Calculated properties

Ni₂AgAl₄ in R3̄m by MACE-MPA-0 (machine-learned potential) → cell volume (hexagonal axes, 21 atoms) 343.8 Å³
LuTaSe₄ in P4̄m2 by revPBE → cell volume 148.2 Å³, number of formula units Z 1
La₂PdAu₃Ge₄ in P4̄m2 by DFT (r2SCAN) → cell volume 206.8 Å³, number of atoms in the cell 10
CaZn₂P₂ in P3̄m1 by r2SCANh → cell volume (5 atoms) 95.25 Å³
ZrZn₂Sb in I4̄m2 by hybrid DFT (HSE06) → cell volume 149.3 Å³, number of formula units Z 2
PdAgSnSb in P3m1 by DFT (PBE) → cell volume 92.00 Å³, number of formula units Z 1
VIrRhZn in Imm2 by DFT (r2SCAN) → cell volume 107.8 Å³, number of atoms in the cell 8, volume per atom 13.47 Å³
ScPd₉Ga₂ in P4/mmm by DFT (r2SCAN) → cell volume 180.0 Å³, number of formula units Z 1, volume per atom 15.00 Å³
CrMn₅ in Cmmm by DFT (r2SCAN) → cell volume (Z = 2) 176.8 Å³
NiRh₄AuGa₂ in P4/mmm by DFT (r2SCAN) → cell volume 111.3 Å³, number of formula units Z 1, volume per atom 13.91 Å³
silver arsenate (Ag₃AsO₄) in I4̄2m by DFT (r2SCAN) → cell volume 246.2 Å³, number of atoms in the cell 16, volume per atom 15.39 Å³
L10 NiZn in P4/mmm by PET-MAD-S 1.6 (machine-learned potential) → cell volume (Z = 1) 22.99 Å³